First-principles data

Calculations on La6GeBi2Te3 (C2/m) with r2SCAN+rVV10 yield a ħω_p of 3.12 eV, a v_F,rms of 5.89 ×10⁵ m/s, a λ × ρ_0 of 30.6 ×10⁻¹⁶ Ω m², a lowest Drude plasma frequency of 3.04 eV, an ω_p,max of 3.19 eV and a ρλ product along the best axis of 28.9 ×10⁻¹⁶ Ω m². With r²SCAN, we obtain for zirconium carbosulfide (R3m, No. 160) an E_form of -1.53 eV per atom. Calculations on Mg14CrVO16 (Pmmm) with r2SCAN+U (remark: has imaginary modes) yield a most negative phonon frequency of -482 cm-1, a maximum phonon frequency of 705 cm-1 and a frequency of the highest longitudinal optical (LO) mode at the Γ point of 703 cm-1. Calculations on a random alloy of Ge0.629Pb0.371Te (R3m, No. 160) with r2SCAN+rVV10 yield a cell volume per atom of 30.3 Å3/atom. With HSE06+BSE, we obtain for MgBe3Se4 (P-43m) a n at 589 nm including e–h interaction of 2.582. Calculations on Sb on Al's site in Al2SbAs (I-42d) (in the growth that favours it most) with r2SCAN+rVV10 with HSE06 band edges yield a ΔH_f (E_F = E_VBM + E_g/2) of 1.82 eV. Calculations on MgZnSi2O6 (C2/c) (at 300 K) with r²SCAN yield a median mean free path of heat-carrying phonons of 34 nm, a median velocity of the phonons responsible for heat conduction of 3.7 km/s and a median lifetime of heat-carrying phonons of 8.3 ps. With r2SCAN+rVV10, we obtain for a cubic CdS(110)/cubic RbGeI3(110) stack a work of separation per unit area of 0.288 J/m^2, a shortest nearest-neighbour distance across the interface of 3.03 Å and a dipole-induced potential shift at the interface of 0.540 eV.